Simulation summary

compound  space group  theory  remark  lattice thermal conductivity along a at 300 K by the Boltzmann equation in r2SCAN [W/(m K)]  lattice thermal conductivity along b at 300 K by the Boltzmann equation in r2SCAN [W/(m K)]  lattice thermal conductivity along c at 300 K by the Boltzmann equation in r2SCAN [W/(m K)]  mean lattice thermal conductivity with one isotope of each element at 300 K by the Boltzmann equation in r2SCAN [W/(m K)]  lattice thermal conductivity in its best direction at 300 K by the Boltzmann equation in r2SCAN [W/(m K)]
CdIn2SnAs4  I-42m  r2SCAN+rVV10  without scattering by electrons  12.34  12.34  12.05  12.37  12.34